Within MS2, Ba3Ag3AlCd2Ge6 [F222, orthorhombic] is found to have a computed VBM–CBM gap of 0.00 eV.